Computed values

SrCa4O5 [I4/m] was studied in r2SCAN, averaged at 300 K, over all directions, where its avg. mh* equals 1.33 mₑ.
LaBiAl2O6 [Cmc2_1] was studied in r2SCAN, averaged at 300 K, over all directions, where its avg. mh* equals 1.62 mₑ.